Task: estimate the DFT (PBEsol) result for TiRu7 [P-6m2, #187].
Answer: lowest optical-branch frequency at the BZ center (negative for an imaginary mode) -77.21 cm^-1

Q: What does r2SCAN meta-GGA give for Ru3PtAl4 [Pmmm, #47]?
A: The lowest optical-branch frequency at the BZ center (negative for an imaginary mode) is 100.5 cm^-1.

Q: What does PET-MAD-S 1.6 (machine-learned potential) give for Zn2MgAl2 [I4/mmm]?
A: The lowest optical-branch frequency at the BZ center (negative for an imaginary mode) is 110.0 cm^-1.

Task: estimate the BEEF-vdW result for Mg2Pd2Sn [Immm, #71].
Answer: lowest optical-branch frequency at the BZ center (negative for an imaginary mode) 45.74 cm^-1

Task: estimate the DFT (PBEsol) result for NiPSe [Pmn21, #31].
Answer: lowest optical-branch frequency at the BZ center (negative for an imaginary mode) 120.2 cm^-1

Task: estimate the r2SCAN meta-GGA result for Si [Ia-3, #206] (at 1.5 GPa).
Answer: lowest optical-branch frequency at the BZ center (negative for an imaginary mode) 173.3 cm^-1

Q: What does DFT (PBEsol) give for GaBP2 [R3m, #160] (+1% biaxial strain in the (0001) plane)?
A: The lowest optical-branch frequency at the BZ center (negative for an imaginary mode) is 123.4 cm^-1, the direction-averaged lattice contribution to the thermal conductivity at 300 K is 45.58 W m⁻¹ K⁻¹, the κL perpendicular to c at 300 K is 46.01 W m⁻¹ K⁻¹, the phonon thermal conductivity along the c-axis at 300 K is 44.73 W m⁻¹ K⁻¹ and the directionally averaged lattice thermal conductivity at 300 K without isotope scattering is 49.08 W m⁻¹ K⁻¹.

Task: estimate the r2SCAN meta-GGA result for Al2B3N5 [I-4m2] (at 8 GPa).
Answer: lowest optical-branch frequency at the BZ center (negative for an imaginary mode) 220.6 cm^-1, mean electronic dielectric constant ε∞ 4.478, zero-frequency electronic refractive index (directional average) 2.116 and signed birefringence (nε − nω) -0.017